* melt-quenched amorphous Na₂₂.₂₂Si₂₂.₂₂O₅₅.₅₆, substitutional vanadium impurity at the Si site: HSE06 hybrid DFT (remark: this method failed its lab check; a learned potential made the glass; HSE06 spreads holes too much in silica) site-to-site standard deviation of the ε(+1/0) transition level relative to the valence band maximum 0.38 eV, site-to-site standard deviation of the ε(0/-1) transition level relative to the valence band maximum 0.57 eV
* melt-quenched amorphous W₂₅O₇₅, Oᵢ: HSE06 hybrid DFT (remark: this method failed its lab check; a learned potential made the glass; often metastable) site-to-site standard deviation of the ε(0/-1) transition level relative to the valence band maximum 0.35 eV
* amorphous Zr2Al2O7, holes trapped by the film itself: HSE06 hybrid DFT (remark: this method failed its lab check; a learned potential made the glass) site-to-site standard deviation of the ε(+2/+1) transition level relative to the valence band maximum 0.18 eV, site-to-site standard deviation of the ε(+1/0) transition level relative to the valence band maximum 0.11 eV, site-to-site standard deviation of the ε(+2/0) transition level relative to the valence band maximum 0.12 eV
* melt-quenched amorphous Si₄₂.₈₆N₅₇.₁₄, Ge_{Si}: HSE06 hybrid DFT (remark: this method failed its lab check in oxides; a learned potential made the glass; the carrier often lies away from the defect) site-to-site standard deviation of the ε(+1/0) transition level relative to the valence band maximum 0.13 eV, site-to-site standard deviation of the ε(0/-1) transition level relative to the valence band maximum 0.26 eV, site-to-site standard deviation of the ε(-1/-2) transition level relative to the valence band maximum 0.47 eV, site-to-site standard deviation of the ε(0/-2) transition level relative to the valence band maximum 0.31 eV
* melt-quenched amorphous Te₃₃.₃₃O₆₆.₆₇, V_{O}: HSE06 hybrid DFT (remark: this method failed its lab check; a learned potential made the glass) site-to-site standard deviation of the ε(+2/+1) transition level relative to the valence band maximum 0.38 eV, site-to-site standard deviation of the ε(+1/0) transition level relative to the valence band maximum 0.34 eV, site-to-site standard deviation of the ε(0/-1) transition level relative to the valence band maximum 0.25 eV, site-to-site standard deviation of the ε(-1/-2) transition level relative to the valence band maximum 0.31 eV, site-to-site standard deviation of the ε(+2/0) transition level relative to the valence band maximum 0.22 eV, site-to-site standard deviation of the ε(0/-2) transition level relative to the valence band maximum 0.27 eV
* melt-quenched amorphous Si₄₀N₄₀O₂₀, electrons trapped by the film itself: HSE06 hybrid DFT (remark: this method failed its lab check in oxides; a learned potential made the glass) site-to-site standard deviation of the ε(0/-1) transition level relative to the valence band maximum 0.50 eV, site-to-site standard deviation of the ε(-1/-2) transition level relative to the valence band maximum 0.48 eV, site-to-site standard deviation of the ε(0/-2) transition level relative to the valence band maximum 0.34 eV
* melt-quenched amorphous La₁₈.₁₈Hf₁₈.₁₈O₆₃.₆₄, Agᵢ: HSE06 hybrid DFT (remark: this method failed its lab check; a learned potential made the glass) site-to-site standard deviation of the ε(+2/+1) transition level relative to the valence band maximum 0.24 eV, site-to-site standard deviation of the ε(+1/0) transition level relative to the valence band maximum 0.40 eV, site-to-site standard deviation of the ε(0/-1) transition level relative to the valence band maximum 0.34 eV, site-to-site standard deviation of the ε(+1/-1) transition level relative to the valence band maximum 0.34 eV